BiSbIn2O6 [#31] was studied in DFT (PBEsol), where its cell volume V (20 atoms) equals 269.5 Å³ and its volume per atom equals 13.47 Å³. Within r2SCAN meta-GGA, Sr3CaMg3 [#65] is found to have a volume of the conventional unit cell (28 atoms) of 1107 Å³. SrCa2Pd [#63] was studied in DFT (PBEsol), where its conventional cell volume (Z = 4) equals 515.5 Å³. Within DFT (PBEsol), CuSn2 [#139] is found to have a volume of the conventional unit cell (Z = 2) of 125.3 Å³. LiV4O5 [C2/m] was studied in r2SCAN meta-GGA, where its volume of the conventional unit cell (20 atoms) equals 186.4 Å³. Within r2SCAN+U, Tl3Cu2NiF9 [#164] is found to have a cell volume V (15 atoms) of 205.1 Å³ and a volume per atom of 13.67 Å³. Bi4SeTe5 [#44] was studied in r2SCAN meta-GGA, where its unit cell volume equals 664.0 Å³, its number of formula units Z equals 2 and its volume per atom equals 33.20 Å³. KCoHfF7 [#63] was studied in PBE+U, where its unit-cell volume (Z = 4) equals 578.8 Å³. Within r2SCAN meta-GGA, phoenicochroite (basic lead chromate) is found to have a cell volume (32 atoms) of 519.7 Å³. Ga4AlInN4SbP [#8] was studied in r2SCAN+SOC, where its unit cell volume (24 atoms) equals 364.7 Å³ and its volume per atom equals 15.20 Å³. Within HSE06+D3(BJ), Hf2IClBr4 [Pm] is found to have a unit cell volume of 240.9 Å³ and a number of formula units Z of 1. Pr3HoO6 [#148] was studied in r2SCAN meta-GGA, where its unit cell volume (hexagonal axes, Z = 6) equals 1016 Å³ and its volume per atom equals 16.94 Å³. K2PdO2 [#36] was studied in MS-B86bl, where its unit cell volume (Z = 4) equals 351.4 Å³ and its volume per atom equals 17.57 Å³. Within r2SCAN+rVV10, SrAl2Ga2S7 [#2] is found to have a cell volume V of 577.5 Å³ and a number of atoms in the cell of 24. Within PET-OMat-S (machine-learned potential), Al5SiTe4 [#87] is found to have a volume of the unit cell (Z = 2) of 476.6 Å³. Cd3HgS2Te2 [#160] was studied in HSE06 hybrid DFT, where its conventional cell volume (hexagonal axes) equals 725.9 Å³, its number of formula units Z equals 3 and its volume per atom equals 30.25 Å³. Fe2CoNi [#119] was studied in MACE-MPA-0 (machine-learned potential), where its volume of the conventional unit cell equals 91.86 Å³ and its number of formula units Z equals 2. Pb2Hg2STe3 [#160] was studied in r2SCAN meta-GGA, where its unit-cell volume (hexagonal axes) equals 909.0 Å³ and its number of atoms in the cell equals 24. Within revPBE+D3, Zn2SSe [#115] is found to have a unit cell volume (4 atoms) of 83.37 Å³ and a volume per atom of 20.84 Å³. Within DFT (PBEsol), ScHfSi [#194] is found to have a cell volume V of 107.9 Å³ and a number of formula units Z of 2. HfZr2Pd [#63] was studied in DFT (PBEsol), where its volume of the unit cell (Z = 4) equals 322.6 Å³. Within r2SCAN+rVV10, LiTlPo [#62] is found to have a cell volume V of 343.6 Å³ and a number of atoms in the cell of 12. Within HISS, CrAl4 [Im-3m] is found to have a conventional cell volume (Z = 2) of 176.1 Å³ and a volume per atom of 17.61 Å³. Within PET-MAD-S 1.6 (machine-learned potential), SnPbSi2Ge4 [#6] is found to have a cell volume (Z = 1) of 205.7 Å³ and a volume per atom of 25.71 Å³. Within DFT (PBE), Mg4SeTe3 [Cm] is found to have a conventional cell volume of 518.7 Å³ and a number of atoms in the cell of 16. AuMg3 [P-6m2] was studied in DFT (PBEsol), where its conventional cell volume equals 81.73 Å³, its number of formula units Z equals 1 and its volume per atom equals 20.43 Å³. LiLaGe [#189] was studied in r2SCAN meta-GGA, where its volume of the conventional unit cell equals 215.2 Å³ and its number of formula units Z equals 3. Within DFT (PBEsol), Sc2SnTe [C2/m] (remark: doubtful: it relaxed to a cell whose proportions differ from the given one's by over 8%) is found to have a cell volume (8 atoms) of 197.2 Å³ and a volume per atom of 24.65 Å³. Co3IrGe3Sb6Se3 [#148] was studied in r2SCAN+rVV10, where its unit cell volume (hexagonal axes) equals 2022 Å³ and its number of formula units Z equals 6. Within r2SCAN meta-GGA, Ti3Pd4Zn4 [#12] is found to have a unit cell volume (Z = 2) of 336.6 Å³. Within HSE06 hybrid DFT, Cu10InSn [C2/m] is found to have a unit cell volume of 325.9 Å³, a number of atoms in the cell of 24 and a volume per atom of 13.58 Å³. beta-titanium was studied in DFT (PBEsol), where its volume of the conventional unit cell (2 atoms) equals 32.88 Å³ and its volume per atom equals 16.44 Å³.